Computed values

Formula & Space group & Case & Functional & Remark & Result \\
\hline
melt-quenched amorphous O$_{0.6667}$Hf$_{0.1667}$Si$_{0.1667}$ & - & oxygen vacancy & HSE06 & this method missed its lab check; a learned potential made the glass & site-to-site standard deviation of the vertical transition level (+1 → +2) relative to the valence band maximum 0.74 eV; site-to-site standard deviation of the vertical transition level (+1 → 0) relative to the valence band maximum 0.54 eV; site-to-site standard deviation of the vertical transition level (0 → +1) relative to the valence band maximum 1.02 eV; site-to-site standard deviation of the vertical transition level (-1 → 0) relative to the valence band maximum 0.70 eV; site-to-site standard deviation of the vertical transition level (-2 → -1) relative to the valence band maximum 0.85 eV \\
Ni3Cu3In2 & Pmmm & - & r²SCAN & - & Ni 3d contribution to N(E$_F$) in states per eV per Ni atom 0.42; Cu 3d contribution to N(E$_F$) in states per eV per Cu atom 0.11; In 5s contribution to N(E$_F$) in states per eV per In atom 0.045; In 5p contribution to N(E$_F$) in states per eV per In atom 0.31 \\
PdAl$_4$Si & R$\bar{3}$m & - & r²SCAN & - & cell volume per atom 17.5 Å3/atom \\
Ta$_3$Zn$_3$N & Fd$\bar{3}$m & - & r²SCAN & - & energy width of the hyperbolic regime 0.00 eV; C* (CIE L*C*h) 1; lightness index L* 74; a* -1; CIELAB yellow-blue coordinate b* 1; lowest principal plasma energy 2.16 eV \\